Simulation summary

## cubic Cs2KYF6 (space group #225)
r²SCAN results
conventional cell volume: 837.5 Å³
number of formula units Z: 4

## orthorhombic CoInZrSe3 (space group #63)
r²SCAN results
conventional cell volume (Z = 4): 559.9 Å³

## wurtzite aluminum monophosphide
GFN1-xTB (tight binding) results
conventional cell volume (4 atoms): 86.03 Å³

## ScS (space group P-6m2)
HSE06 results
conventional cell volume: 35.80 Å³
number of atoms in the cell: 2
volume per atom: 17.90 Å³

## tetragonal FeBe3 (space group #123)
PBEsol results
remark: not the ground state
conventional cell volume: 33.00 Å³
number of atoms in the cell: 4

## hexagonal HoPt2Ge (space group #194)
PBE results
conventional cell volume: 150.5 Å³
number of formula units Z: 2

## trigonal rubidium hexafluorohafnate(IV) (Rb2HfF6) (space group #164)
HSE06 results
conventional cell volume: 163.0 Å³
number of atoms in the cell: 9

## monoclinic MgPd3Sb (space group #10)
r²SCAN results
conventional cell volume (10 atoms): 181.7 Å³
volume per atom: 18.17 Å³

## SiN2 (space group Pa-3)
WC results
conventional cell volume (12 atoms): 88.29 Å³
volume per atom: 7.357 Å³

## monoclinic CrRh2Te4 (space group #12)
PET-OMat-S (machine-learned potential) results
conventional cell volume (Z = 2): 324.7 Å³
volume per atom: 23.19 Å³

## tetragonal titanium orthosilicate (TiSiO4) (space group #82)
PBE results
conventional cell volume (Z = 2): 251.2 Å³
volume per atom: 20.94 Å³

## wurtzite indium monophosphide
r²SCAN+D4 results
conventional cell volume: 101.9 Å³
number of atoms in the cell: 4
volume per atom: 25.46 Å³